When CrZr6I12 [R-3] (temperature: 900, bands: hse06, carriers: holes, doping: 19) is calculated with AMSET without the carriers' screening of phonons (r2SCAN's bands fitted to HSE06's, with spin-orbit coupling), the Seebeck coefficient calculated with AMSET at 900 K and a hole concentration of 10¹⁹ cm⁻³ is 582 uV/K, the maximum p-type power factor at 900 K from AMSET is 0.2 μW/(cm K²), the maximum p-type power factor along the best axis at 900 K from AMSET is 0.2 μW/(cm K²), the ratio of the maximum p-type power factor along the best axis to the worst-axis power factor at the same carrier concentration (AMSET, 900 K) is 1.1 and the dimensionless figure of merit at 900 K, optimized over hole concentration, for an assumed phonon thermal conductivity is 0.02.